First-principles data

At the GGA-PBEsol level, LiNbSe₃ in R-3, rhombohedral (remark: doubtful) shows a one-third of the trace of the high-frequency dielectric tensor of 21.16 and a n_avg (long-wavelength limit, mean over directions) of 4.600.
At the r2SCAN+rVV10 level, Ba₂SrMgO in P4/mmm, tetragonal shows a Fermi-level DOS projected onto Ba 5d orbitals (per eV per Ba atom) of 0.68, a Fermi-level DOS projected onto Sr 4d orbitals (per eV per Sr atom) of 0.33 and a Fermi-level DOS projected onto O 2p orbitals (per eV per O atom) of 0.016.
At the r2SCAN+rVV10 level, C₁₃H₁₃NO in P-1, triclinic shows an energy separation between the two highest valence bands of 0.03 eV.
According to r²SCAN, the (102) surface plane of ThW₂Si₂C in P4/mmm, tetragonal has a surface energy γ of 2.0 J/m^2.
At the PET-OMat-S+D3(BJ) (machine-learned potential) level, Rb₂SnBrCl₅ in I4mm, tetragonal shows a G_VRH of 7.08 GPa, a modulus of elasticity (Hill average) of 18.28 GPa, a frequency of the highest optical mode at Γ in the computed cell of 291.4 cm^-1, a formation energy referenced to the Fm-3m phases of Rb₂SnBr₆ and Rb₂SnCl₆ of 2.854 meV atom⁻¹, an isotropic Poisson ratio (VRH) of 0.291 and a polycrystalline longitudinal sound velocity of 2.671 km/s.
At the v2-sregTM level, BaIrF₆ (barium hexafluoroiridate(IV)) in R-3m, rhombohedral (+0.75% equibiaxial strain in (11-20)) shows a net magnetization of 0.1 μ_B/atom.
According to r2SCAN+U, SrMnWO6 in F-43m has a theoretical density of 6.43 g/cm3 and a ΔE vs. competing phases of 158 meV atom⁻¹.
At the HSE level, the complex formed by Se on the P site and a P-site vacancy in zincblende indium(III) phosphide shows a binding energy of the complex (Se_P (q = +1) + V_P (q = +1) -> (Se_P-V_P) (q = +2), positive if bound) of -0.08 eV.